r²SCAN+rVV10 run on MgGeP2(001) covered by Ge(100) finished: shortest distance across = 2.38 Å
r²SCAN+rVV10 run on LaRhO3(100) covered by NiSi2(110) finished: shortest distance across = 1.65 Å, interface dipole = 0.50 eV
r²SCAN+rVV10 run on NaErS2(0001) covered by Au(111) finished: shortest distance across = 2.91 Å, interface dipole = 2.00 eV
r²SCAN+rVV10 run on K2Pt(111) covered by Al(100) finished: shortest distance across = 3.45 Å, interface dipole = 1.58 eV
r²SCAN+rVV10 run on P63/mmc Ru(0001) on P21/c La2SiO5(010) finished: shortest distance across = 2.16 Å, interface dipole = 1.72 eV
r²SCAN+rVV10 run on Fd-3m LaMg2(110) on I4/mmm Bi2O2Te(103) finished: shortest distance across = 2.00 Å
r²SCAN+rVV10 run on K2PdCl4(001) covered by IrO2(110) finished: shortest distance across = 2.67 Å, interface dipole = 1.84 eV
r²SCAN+rVV10 run on SnS2(0001) covered by VRh3(111) finished: shortest distance across = 2.21 Å, interface dipole = -0.87 eV
r²SCAN+rVV10 run on ZnGa2O4(100) covered by SrHCl(001) finished: shortest distance across = 2.37 Å, interface dipole = -1.12 eV
r²SCAN+rVV10 run on R-3 La4Ti3O12(0001) on P3221 SiO2(10-10) finished: shortest distance across = 1.63 Å
r²SCAN+rVV10 run on BiF3(010) covered by MoB(001) finished: shortest distance across = 2.12 Å, interface dipole = -0.551 eV
r²SCAN+rVV10 run on Se(10-10) covered by TaNi3(001) finished: shortest distance across = 2.27 Å, interface dipole = -0.03 eV
r²SCAN+rVV10 run on CaAgP(10-10) covered by PtSi(101) finished: shortest distance across = 2.27 Å, interface dipole = 1.42 eV
r²SCAN+rVV10 run on CdZnTe2(001) [zincblende (100)] covered by GaSb(100), fit 4 finished: shortest distance across = 2.59 Å
r²SCAN+rVV10 run on Im-3m Na(110) on Ia-3 In2O3(110) finished: shortest distance across = 2.14 Å, interface dipole = -1.08 eV
r²SCAN+rVV10 run on P41212 SiO2(001) on F-43m LiZnN(110), fit 3 finished: shortest distance across = 1.71 Å
r²SCAN+rVV10 run on AlGaAs2(001) [zincblende (100)] covered by CuBr(100), fit 4 finished: shortest distance across = 2.28 Å
r²SCAN+rVV10 run on I4/mmm TaNi2(001) on I-42d SiO2(001) finished: shortest distance across = 1.90 Å, interface dipole = -3.91 eV
r²SCAN+rVV10 run on MgAl2O4(100) covered by YSe(100) finished: shortest distance across = 2.10 Å
r²SCAN+rVV10 run on SrS2(001) covered by Zr(10-11), fit 3 finished: shortest distance across = 2.57 Å, interface dipole = -1.11 eV
r²SCAN+rVV10 run on Cmcm CaTi2O4(010) on P63/mmc K3Sb(0001) finished: shortest distance across = 2.60 Å, interface dipole = 2.01 eV
r²SCAN+rVV10 run on In2S3(001) covered by Ti5Si3(10-10) finished: shortest distance across = 2.33 Å, interface dipole = -1.14 eV
r²SCAN+rVV10 run on tetragonal ZrO2(001) covered by MgAg(100) finished: shortest distance across = 2.01 Å, interface dipole = -0.351 eV
r²SCAN+rVV10 run on PrOBr(001) covered by Nb(110) finished: shortest distance across = 2.70 Å, interface dipole = 1.00 eV